Computed values

PBEsol with spin–orbit coupling predicts that TaNbPt2 (Cmmm) has a highest phonon energy ħω_max of 32 meV.

DFT (PBEsol) predicts that Rh1 Se2 (Pnma) has a highest phonon energy ħω_max of 34 meV.

PBEsol on HSE06 bands with spin–orbit coupling predicts that positive charge carriers (holes) in LiNbO3-type ZnSnO3 (remark: At their thermal speed the carriers would travel less than 0.5 nm between collisions, so transport in bands, which the calculation assumes, doesn't hold) has a highest phonon energy ħω_max of 87 meV.

DFT (r2SCAN) gives Cu3 Si1 (Pmmn) a highest phonon energy ħω_max of 40 meV.

PBEsol with spin–orbit coupling predicts that Au1 Ni2 Sn4 (R-3m) has a highest phonon energy ħω_max of 26 meV.

DFT (r2SCAN) gives As1 Sc2 Te1 (P63/mmc) a highest phonon energy ħω_max of 33 meV.

DFT (r2SCAN) predicts that Mg1 Rh1 Ti1 (P4/nmm) has a highest phonon energy ħω_max of 40 meV.